Compound, Symmetry, System, Functional, Remark, Result, expt.
Mg₄VO₅, I4/m, calculated at 600 K, r2SCAN+U, -, lattice thermal conductivity (k_L) 15 W/m·K; isotopically pure κ_ph 15 W/m·K; phonon thermal conductivity κ_ph in grains of size 100 nm 10 W/m·K; phononic thermal diffusivity 3.7 mm²/s; isochoric volumetric heat capacity 4.04 MJ/(m³ K); specific-heat-weighted anharmonic phonon linewidth in percent of frequency 1.9, -
LaScPt2Ge2, P-3m1, "(10-10) surface, 7.6 Å film", DFT (PBEsol), -, surface energy 1.80 J m-2, -
Sr₂MgIr₄Ga₃, P4̄m2, -, DFT (r2SCAN), -, elastic stiffness C11 168 GPa; elastic stiffness C12 68.8 GPa; elastic stiffness C13 98.8 GPa; elastic stiffness C33 166 GPa; elastic stiffness C44 43.8 GPa; elastic stiffness C66 48.9 GPa, -
HgCdTeSe, R3m, -, r2SCAN+rVV10, -, "abs. cross section per particle volume (small sphere in water, 400–700 nm) 9.0 μm²/μm³; abs. cross section per particle volume (small sphere in water, 700–1350 nm) 1.9 μm²/μm³", -
melt-quenched amorphous 93Ta₂O₅-7Lu₂O₃ (mol%), -, -, r2SCAN+rVV10, a learned potential made the glass, density 7.65 g cm⁻³, -
Ti₂Co, I4/mmm, +2.4% axial strain in the [110] direction, optB88-vdW+SOC, -, net magnetization 0.07 μ_B/atom, -
BaYTe₂, R3m, -, r2SCAN+rVV10, -, bare intraband plasma frequency ħω_p 3.03 eV; lowest unscreened intraband plasma energy over electric-field directions 2.20 eV; lowest-energy plasmon 11.39 eV; interband transition threshold 0.39 eV; solar energy absorption of an opaque layer 69 %; daylight transmittance of a 10 nm film 83 %, -
Tutton salt Tl₂Ni(SeO₄)₂·6H₂O, -, -, r2SCAN+U shifted to the HSE06 gap, -, n_∞ 1.70; ε_inf 2.89; n at 589 nm 1.72; long-wavelength Δn 0.008; birefringence at a wavelength of 589 nm 0.008; Abbe value 39, "refractive index = 1.6498 (at 589 nm, middle principal value), size of the birefringence = 0.0182 (monoclinic Tutton's salt, single crystal, at 589 nm)"